Within r2SCAN meta-GGA, AgPt2Se4 (space group P2/m, monoclinic) is found to have a G-modulus of 25.2 GPa, a tensile modulus of 68.1 GPa, a Poisson ratio (ν) of 0.35, a D_calc of 8.64 g/cm^3, a bulk modulus B of 75.8 GPa and a universal anisotropy of 0.57. Within HSE06 hybrid DFT, the InAlSb2(100) surface (space group P-4m2, tetragonal) (outermost layer InSb, subsurface AlSb, from the bulk band edges) is found to have a conduction band minimum below the vacuum level of 3.67 eV. Sr3HoRhO6 (space group R-3c) was studied in r2SCAN meta-GGA, where its formation energy from the elements equals -2.84 eV atom⁻¹. Mn2RhAu (space group Pmmm) was studied in r2SCAN meta-GGA, where its calculated bandgap energy equals 0.00 eV. Within PET-OMat-S (machine-learned potential), AlGaTe2 (space group P4/nmm, tetragonal) ((001) biaxial strain, ε = -1%) is found to have an elastic strain energy of 1.162 meV per atom and a mean biaxial stress (tension positive) of -0.722 GPa. ZnGaON (space group Pmc21, orthorhombic) was studied in r2SCAN meta-GGA, where its average on-site IFC (Zn) equals 174 N/m, its average on-site IFC (Ga) equals 297 N/m, its average on-site IFC (O) equals 186 N/m and its average on-site IFC (N) equals 314 N/m. MgS/Hg0.5Zn0.5S (substrate: GaAs(001)) was studied in HSE06 + spin-orbit coupling, where its ΔEc (Hg0.5Zn0.5S relative to MgS) equals -1.693 eV, its ΔEv (MgS relative to Hg0.5Zn0.5S) equals -1.264 eV, its calculated bandgap of MgS equals 4.534 eV and its calculated bandgap of Hg0.5Zn0.5S equals 1.577 eV. Ba5Sm8Mn4O21 (space group I4/m, tetragonal) was studied in r2SCAN+U, where its θCW without 4f moments equals -20 K. Within r2SCAN meta-GGA, Pd2ZrGe (space group Cmcm) is found to have a Ge 4p orbital occupancy per atom of 3.0 and an EF-referenced center of mass of the occupied Ge 4p partial DOS of -3.86 eV. Within HSE06 + spin-orbit coupling, electrons in TlIn3S5 (space group C2/m) is found to have a (PF/τ)_max (300 K) of 8.4 ×10¹⁰ W/(m K² s), a (PF/τ)_max (600 K) of 19 ×10¹⁰ W/(m K² s) and a (PF/τ)_max (900 K) of 26 ×10¹⁰ W/(m K² s). Within r2SCAN meta-GGA, MnPd4Au2 (space group P1, triclinic) is found to have a calculated band gap including spin-orbit coupling of 0.00 eV. Within r2SCAN meta-GGA, Y2Ni2Pt5Cu (space group P4/mbm) is found to have an Y 4d PDOS at EF (states/eV/Y atom) of 0.25, a Ni 3d PDOS at EF (states/eV/Ni atom) of 0.79, a Pt 5d PDOS at EF (states/eV/Pt atom) of 0.38 and a Cu 3d PDOS at EF (states/eV/Cu atom) of 0.13.